Task: estimate the PET-OMat-S (machine-learned potential) result for the (001) LaZr$_{2}$Sn surface in Cmcm (4.4 Å slab).
Answer: surface energy per unit area 1.15 J/m²

Q: What does r²SCAN give for the (011) surface of Ti5Ir in Cmmm?
A: The surface energy per unit area is 2.03 J/m².